Formula; Space group; Functional; Remark; Result
iron disilicide (FeSi₂); Cmce, No. 64; r2SCAN with spin–orbit coupling; The undoped crystal's own electrons and holes change the coefficient by 10 μV/K or more up to 10¹⁹ per cm³ at 900 K, and the second set's often at heavier doping and lower temperature too. Those values hang on the gap, and on giving electrons and holes the same relaxation time. HSE06 gives these bands a gap of 1.60 eV; "carrier concentration n = p in the undoped material at 600 K 3.4e+16 cm⁻³; carrier concentration n = p in the undoped material at 900 K 2e+18 cm⁻³"
hafnium indium carbide MAX phase; -; r2SCAN with spin–orbit coupling; The undoped crystal's own electrons and holes change the coefficient by 10 μV/K or more up to 10²¹ per cm³ at 300 K, up to 10²¹ at 600 K and up to 10²¹ at 900 K, and the second set's often at heavier doping and lower temperature too. Those values hang on the overlap, and on giving electrons and holes the same relaxation time. r2SCAN can close a real gap; "carrier concentration n = p in the undoped material at 300 K 8.6e+21 cm⁻³; carrier concentration n = p in the undoped material at 600 K 8.7e+21 cm⁻³; carrier concentration n = p in the undoped material at 900 K 8.7e+21 cm⁻³"
CaAg₂O₄; I4₁/a, No. 88; r2SCAN with spin–orbit coupling; The undoped crystal's own electrons and holes change the coefficient by 10 μV/K or more up to 10¹⁸ per cm³ at 900 K, and the second set's often at heavier doping and lower temperature too. Those values hang on the gap, and on giving electrons and holes the same relaxation time. r2SCAN usually makes a gap too narrow. HSE06 gives these bands a gap of 2.48 eV; carrier concentration n = p in the undoped material at 900 K 3.1e+17 cm⁻³
WTe2; Pmn21; r2SCAN with spin–orbit coupling; The undoped crystal's own electrons and holes change the coefficient by 10 μV/K or more up to 10²⁰ per cm³ at 300 K, up to 10²¹ at 600 K and up to 10²¹ at 900 K, and the second set's often at heavier doping and lower temperature too. Those values, of which some even have their sign reversed, hang on the overlap, and on giving electrons and holes the same relaxation time. r2SCAN can close a real gap. HSE06 gives these bands no gap; "carrier concentration n = p in the undoped material at 300 K 8.1e+19 cm⁻³; carrier concentration n = p in the undoped material at 600 K 1.7e+20 cm⁻³; carrier concentration n = p in the undoped material at 900 K 2.9e+20 cm⁻³"
AgCuCdSiSe₄; I-4, No. 82; HSE06 with spin–orbit coupling; -; carrier concentration n = p in the undoped material at 900 K 8.4e+15 cm⁻³
SrMg₂CrN₄; Pmn2₁, No. 31; r2SCAN with spin–orbit coupling; -; carrier concentration n = p in the undoped material at 900 K 8.9e+15 cm⁻³
ordered Cd₀.₅Zn₀.₅Se; Cm, No. 8; r2SCAN with spin–orbit coupling; -; carrier concentration n = p in the undoped material at 900 K 8.6e+15 cm⁻³
digallium pentatelluride (Ga₂Te₅); Cc, No. 9; HSE06 with spin–orbit coupling; -; "carrier concentration n = p in the undoped material at 600 K 2.4e+15 cm⁻³; carrier concentration n = p in the undoped material at 900 K 1.9e+17 cm⁻³"
PtAu₂F₆; P2₁/c, No. 14; HSE06 with spin–orbit coupling; -; carrier concentration n = p in the undoped material at 900 K 5.4e+16 cm⁻³
InMo3Se3; P63/m; HSE06 with spin–orbit coupling; -; "carrier concentration n = p in the undoped material at 300 K 4.5e+19 cm⁻³; carrier concentration n = p in the undoped material at 600 K 6.5e+19 cm⁻³; carrier concentration n = p in the undoped material at 900 K 9.1e+19 cm⁻³"
strontium zirconium selenide (SrZrSe₃); Pnma, No. 62; r2SCAN with spin–orbit coupling; The undoped crystal's own electrons and holes change the coefficient by 10 μV/K or more up to 10¹⁸ per cm³ at 600 K and up to 10¹⁹ at 900 K, and the second set's often at heavier doping and lower temperature too. Those values hang on the gap, and on giving electrons and holes the same relaxation time. r2SCAN usually makes a gap too narrow. HSE06 gives these bands a gap of 0.69 eV; "carrier concentration n = p in the undoped material at 300 K 8.6e+15 cm⁻³; carrier concentration n = p in the undoped material at 600 K 9.7e+17 cm⁻³; carrier concentration n = p in the undoped material at 900 K 6.6e+18 cm⁻³"
rock-salt YBi; Fm-3m; r2SCAN with spin–orbit coupling; The undoped crystal's own electrons and holes change the coefficient by 10 μV/K or more up to 10²¹ per cm³ at 300 K, up to 10²¹ at 600 K and up to 10²¹ at 900 K, and the second set's often at heavier doping and lower temperature too. Those values, of which some even have their sign reversed, hang on the overlap, and on giving electrons and holes the same relaxation time. r2SCAN can close a real gap. HSE06 gives these bands no gap; "carrier concentration n = p in the undoped material at 300 K 6.1e+20 cm⁻³; carrier concentration n = p in the undoped material at 600 K 6.2e+20 cm⁻³; carrier concentration n = p in the undoped material at 900 K 6.5e+20 cm⁻³"
YSbSe₃; P2₁/m, No. 11; HSE06 with spin–orbit coupling; -; "carrier concentration n = p in the undoped material at 600 K 3e+14 cm⁻³; carrier concentration n = p in the undoped material at 900 K 3.3e+16 cm⁻³"
ScNbIr2Sb2; Pmn21; r2SCAN with spin–orbit coupling; The undoped crystal's own electrons and holes change the coefficient by 10 μV/K or more up to 10¹⁸ per cm³ at 600 K and up to 10¹⁹ at 900 K, and the second set's often at heavier doping and lower temperature too. Those values, of which some even have their sign reversed, hang on the gap, and on giving electrons and holes the same relaxation time. HSE06 gives these bands a gap of 0.94 eV; "carrier concentration n = p in the undoped material at 300 K 6.8e+14 cm⁻³; carrier concentration n = p in the undoped material at 600 K 4.2e+17 cm⁻³; carrier concentration n = p in the undoped material at 900 K 4.8e+18 cm⁻³"
BaCuN; C2/c, No. 15; r2SCAN with spin–orbit coupling; The undoped crystal's own electrons and holes change the coefficient by 10 μV/K or more up to 10²⁰ per cm³ at 300 K, up to 10²⁰ at 600 K and up to 10²¹ at 900 K, and the second set's often at heavier doping and lower temperature too. Those values, of which some even have their sign reversed, hang on the gap, and on giving electrons and holes the same relaxation time. r2SCAN can close a real gap. HSE06 gives these bands a gap of 0.55 eV; "carrier concentration n = p in the undoped material at 300 K 1.6e+19 cm⁻³; carrier concentration n = p in the undoped material at 600 K 4.7e+19 cm⁻³; carrier concentration n = p in the undoped material at 900 K 9.2e+19 cm⁻³"
BaAgAuGeSe₄; C2, No. 5; r2SCAN with spin–orbit coupling; The undoped crystal's own electrons and holes change the coefficient by 10 μV/K or more up to 10¹⁸ per cm³ at 600 K and up to 10¹⁹ at 900 K, and the second set's often at heavier doping and lower temperature too. Those values hang on the gap, and on giving electrons and holes the same relaxation time. r2SCAN usually makes a gap too narrow. HSE06 gives these bands a gap of 0.81 eV; "carrier concentration n = p in the undoped material at 300 K 5.3e+15 cm⁻³; carrier concentration n = p in the undoped material at 600 K 6.2e+17 cm⁻³; carrier concentration n = p in the undoped material at 900 K 4.2e+18 cm⁻³"